[r2SCAN meta-GGA] trigonal Na4Mg(SCN)6 in P-31c: net moment per formula unit = 0.00 μB
[r2SCAN meta-GGA] rhombohedral K3DyF6 in R3m (remark: 4f moments left out): net moment per formula unit = 0.00 μB
[LAK] orthorhombic LaMnCo in Imma (remark: another spin order may be lower): net moment per formula unit = 3.53 μB
[r2SCAN+rVV10] hexagonal Ca3CrN3H in P63/m: net moment per formula unit = 0.00 μB
[r2SCAN meta-GGA] Ca2SeS in R-3m: net moment per formula unit = 0.00 μB
[r2SCAN meta-GGA] cubic CuIn8O8 in Fm-3m: net moment per formula unit = 0.00 μB
[DFT (PBE)] Ca3Be4(N3)2N4 in P4: net moment per formula unit = 0.00 μB
[PBE0] K2NiF4-type Ca2SiO4 in I4/mmm: net moment per formula unit = 0.00 μB